DFT results

Calculations on NiVTeBr2 in P-3m1 with DFT (r2SCAN) (remark: the magnetic order is undecided) yield a total magnetic moment per formula unit of 0.00 μB.